Simulation summary

With r2SCAN+D4, we obtain for LuI3 (lutetium(III) iodide) in R-3 a total magnetization of 0.00 μB per formula unit.

With DFT-r2SCAN, we obtain for KZr3O2N2 in P63/mmc a total magnetization of 0.00 μB per formula unit.

With DFT-r2SCAN, we obtain for LaVTcB6 in Imm2 a total magnetization of 0.00 μB per formula unit.

With DFT-PBE, we obtain for ThPt2Al2 in I4/mmm a total magnetization of 0.00 μB per formula unit.